At the r2SCAN+U level, CrMoCl6 in P-62m shows a calculated least direct gap of 2.71 eV.